Calculated properties

Within DFT-HSE06, CdHgS2 in Cm is found to have a ΔE vs. Pna21 order of -0.336 meV atom⁻¹.